{"compound": "CuAgCdGeSe2Te2", "space_group": "P1", "system": "uniaxial strain ∥ [010]: -1%", "method": "SCAN+rVV10", "remark": "doubtful: the gap is so narrow that the bands may be crossed or inverted", "calculated direct band gap [eV]": 0.081}
{"compound": "Pb3Sn2S2Se3", "space_group": "R3m", "system": "(11-20) biaxial strain, ε = -0.5%", "method": "HISS+SOC", "calculated direct band gap [eV]": 0.543, "E(ε) − E(0) [meV atom⁻¹]": 0.245, "mean in-plane stress σ_∥ (positive = tensile) [GPa]": -0.304}